MgRh2NiC (P4/mmm), biaxial ε_∥ = -1.6%, (110) plane / HISS / softest optical mode frequency at q = 0 (negative if unstable): 116.5 1/cm